Computed values

Task: estimate the HSE result for Ag4Li2InGa intermetallic (space group Cmmm, #65) (using the Ag4Zn2InGa cell parameters) (remark: without LO-TO splitting).
Answer: highest zone-center phonon 350 cm⁻¹

Task: estimate the MACE-MPA-0 (machine-learned potential) result for the hafnium cobalt silicide Hf4CoSi (space group I422, #97) (remark: without LO-TO splitting).
Answer: highest zone-center phonon 277 cm⁻¹

Task: estimate the MACE-MPA-0 (machine-learned potential) result for Al5N2As3 (space group Imm2, #44) (remark: doubtful: it relaxed to a cell whose proportions differ from the given one's by over 8%; without LO-TO splitting).
Answer: highest zone-center phonon 589 cm⁻¹

Task: estimate the HISS result for the lithium potassium bismuth fluoride LiK2BiF6 (space group R-3, #148) (remark: without LO-TO splitting).
Answer: highest zone-center phonon 476 cm⁻¹

Q: What does rVV10 give for CdI2-type SnSe2 (remark: without LO-TO splitting)?
A: The highest zone-center phonon is 221 cm⁻¹.

Task: estimate the r²SCAN result for the magnesium zinc telluride MgZn3Te4 (space group P3m1, #156) (remark: without LO-TO splitting).
Answer: highest zone-center phonon 282 cm⁻¹

Q: What does r²SCAN give for the barium tin fluoride Ba2SnF8 (space group C2/m, #12) (remark: without LO-TO splitting)?
A: The highest zone-center phonon is 595 cm⁻¹.

Task: estimate the r2SCAN+rVV10 result for the cesium barium bromide CsBa2Br5 (space group P21/c, #14) (remark: without LO-TO splitting).
Answer: highest zone-center phonon 141 cm⁻¹